DFT results

rhombohedral cobalt gold selenide (CoAuSe₂) (R3̄m, rhombohedral)
functional: r2SCAN+rVV10
unit cell volume (hexagonal axes): 232.7 Å³
number of atoms in the cell: 12

TlAlBi2 (P4/mmm)
functional: PET-MAD-S 1.6 (machine-learned potential)
conventional cell volume (Z = 1): 113.9 Å³
volume per atom: 28.48 Å³

orthorhombic yttrium scandium zirconium telluride (YScZr₃Te) (Cmcm, orthorhombic)
functional: r2SCAN
unit-cell volume: 587.8 Å³
number of formula units Z: 4

triclinic C₁₀H₁₇ (P1̄, triclinic)
functional: HSE06+D3
unit cell volume (Z = 2): 418.5 Å³

TaAlW2 (Fm-3m)
functional: PBEsol
volume of the conventional unit cell: 253.7 Å³
number of formula units Z: 4

tetragonal palladium chloride (PdCl₂) (P4₂/m, tetragonal)
functional: r2SCAN+rVV10
unit cell volume: 284.5 Å³
number of formula units Z: 4

orthorhombic Sn₃GeO₈ (C222, orthorhombic)
functional: revTPSS
volume of the unit cell: 314.6 Å³
number of atoms in the cell: 24
volume per atom: 13.11 Å³

orthorhombic lithium palladium chromium oxide (LiPdCrO₄) (Imma, orthorhombic)
functional: r2SCAN+U
volume of the unit cell: 294.8 Å³
number of atoms in the cell: 28

tetragonal CdPb₄SSe₄ (I4̄m2, tetragonal)
functional: r2SCAN
volume of the conventional unit cell: 733.3 Å³
number of atoms in the cell: 20

hexagonal In (P6/mmm, hexagonal)
functional: LDA
unit cell volume: 25.50 Å³
number of atoms in the cell: 1

tetragonal barium palladium gold antimonide (Ba₂Pd₄AuSb₃) (P4̄m2, tetragonal)
functional: SevenNet-l3i5 (machine-learned potential)
volume of the unit cell (Z = 1): 246.1 Å³

monoclinic SrGaSbO₅ (C2/c, monoclinic)
functional: r2SCAN
cell volume V (Z = 4): 429.4 Å³
volume per atom: 13.42 Å³

monoclinic CI₂OS (P2₁/c, monoclinic)
functional: vdW-DF2
unit cell volume: 604.6 Å³
number of formula units Z: 4

monoclinic gold indium hafnium fluoride (AuInHfF₆) (P2₁, monoclinic)
functional: r2SCAN
unit-cell volume: 1025 Å³
number of atoms in the cell: 72

monoclinic CsTi₂₄O₆N₂₁ (C2/m, monoclinic)
functional: r2SCAN
unit cell volume: 1138 Å³
number of atoms in the cell: 104

cubic silver niobium sulfide (Ag₃NbS₄) (P4̄3m, cubic)
functional: r2SCAN
conventional cell volume (8 atoms): 220.6 Å³
volume per atom: 27.58 Å³

orthorhombic Cu-Au compound Cu₈Au (Immm, orthorhombic)
functional: PBEsol
cell volume V: 216.5 Å³
number of atoms in the cell: 18
volume per atom: 12.03 Å³

CaF2-type CoSi₂
functional: PBEsol
unit cell volume (12 atoms): 149.9 Å³

aluminum nitride (AlN)
functional: SevenNet-0 (machine-learned potential)
conventional cell volume: 42.48 Å³
number of formula units Z: 2

monoclinic platinum rhenium sulfide (PtReS₄) (C2/m, monoclinic)
functional: rev-vdW-DF2
conventional cell volume: 217.1 Å³
number of atoms in the cell: 12

rhombohedral lanthanum silver oxide (LaAgO₂) (R3̄m, rhombohedral)
functional: HSE06
conventional cell volume (hexagonal axes): 233.2 Å³
number of atoms in the cell: 12

monoclinic Fe(C₂H₂N₉)₂·4H₂O (P2₁/c, monoclinic)
functional: r2SCAN+rVV10
cell volume (78 atoms): 698.9 Å³

trigonal SrPbHg₂O₂S₂ (P3m1, trigonal)
functional: rVV10
unit cell volume: 181.3 Å³
number of formula units Z: 1

Rb2BiCl3F2 (P21/m)
functional: r2SCAN+rVV10
unit cell volume (16 atoms): 412.6 Å³